Computed values

Crystal	Space group	Theory	Result
Ti3Au in contact with diamond(110)	-	r2SCAN	interface energy 2.70 J/m^2
rhombohedral Cd2ScSbO6	#146	r2SCAN	Vzz(Sc) 0.33 ×10²¹ V/m²; EFG asymmetry (Sc) 0.00; absolute value of eQV_zz/h at the scandium nucleus 1.75 MHz; highest pure quadrupole resonance frequency of scandium 0.374 MHz; Vzz(Sb) 0.38 ×10²¹ V/m²; EFG asymmetry (Sb) 0.00
CsY(SeO3)Cl2	P21/c	r2SCAN+rVV10	second-order elastic constant C46 -3.1 GPa
cubic Rb2TlRhF6	#225	optB88-vdW	calculated direct gap Eg,dir 1.953 eV